Calculations on AuS2Br (space group C2221) with r2SCAN+rVV10 yield a hole density-of-states effective mass of 4.9 m0, a valence-band effective DOS at room temperature of 2.7e+20 per cm³ and an energy separation ΔE to the next valence band of 0.11 eV.
With r2SCAN+U+rVV10, we obtain for InCrBr6 (space group C2) a hole density-of-states effective mass of 3.0 m0, a valence-band effective DOS at room temperature of 1.3e+20 per cm³ and a splitting between the top valence band and the next same-spin band of 0.06 eV.
Calculations on C10H18O4Sn2 (space group P-1) with r2SCAN+rVV10 yield a hole density-of-states effective mass of 4.5 m0, a valence-band effective DOS at room temperature of 2.4e+20 per cm³ and an energy separation ΔE to the next valence band of 0.18 eV.
Calculations on Cu2HgIn2S5 (space group Cm) with HSE06 + SOC yield a hole density-of-states effective mass of 1.6 m0 and a valence-band effective DOS at room temperature of 5.1e+19 per cm³.